Calculated properties

| Formula | Symmetry | Theory | Remark | Result |
|---|---|---|---|---|
| silicon dioxide | R32, #155 | revTPSS | - | unit cell volume (hexagonal axes, Z = 9) 440.3 Å³ |
| C6H20FeN14O8 | P-1 | r2SCAN+rVV10 | - | unit cell volume (Z = 1) 443.9 Å³ |
| RbNaZn2P2 | P-3m1, #164 | LDA | - | unit cell volume 128.6 Å³; number of formula units Z 1; volume per atom 21.43 Å³ |
| praseodymium monosilicide | Pnma, #62 | r2SCAN | - | cell volume (8 atoms) 198.5 Å³ |
| BaBiTaO6 | P-31c, #163 | r2SCAN | - | volume of the unit cell (18 atoms) 299.3 Å³ |
| Sr3AlGaAs4 | C2, #5 | PBEsol | - | unit cell volume (36 atoms) 950.7 Å³ |
| Li4AgCl5 | I4/mmm | r2SCAN+rVV10 | - | volume of the conventional unit cell 356.6 Å³; number of formula units Z 2 |
| GaAlB2Sb4 | Pmm2 | rVV10 | - | cell volume V (8 atoms) 213.6 Å³ |
| HfNb3BiS | P4mm, #99 | r2SCAN | - | unit cell volume (6 atoms) 120.7 Å³ |
| AlGa7P4As4 | P-1, #2 | PET-OMat-S (machine-learned potential) | - | cell volume V 295.1 Å³; number of atoms in the cell 16; volume per atom 18.44 Å³ |
| Ti | P6/mmm | SevenNet-l3i5 (machine-learned potential) | - | conventional cell volume 51.04 Å³; number of atoms in the cell 3 |
| NaMgSb | P4/nmm | PBE+D4 | doubtful: the cell isn't fully relaxed | cell volume (6 atoms) 164.2 Å³ |
| ZrNb5CN5 | P4mm | PET-OMat-S (machine-learned potential) | - | conventional cell volume 136.4 Å³; number of formula units Z 1 |
| Co2Cu | I4/mcm, #140 | PET-OMat-S (machine-learned potential) | - | volume of the conventional unit cell 142.1 Å³; number of atoms in the cell 12 |
| WCrO4 | Immm, #71 | HSE06 | - | volume of the conventional unit cell (Z = 2) 125.2 Å³; volume per atom 10.44 Å³ |
| dhcp palladium | - | MACE-MPA-0 (machine-learned potential) | - | unit cell volume (4 atoms) 62.27 Å³ |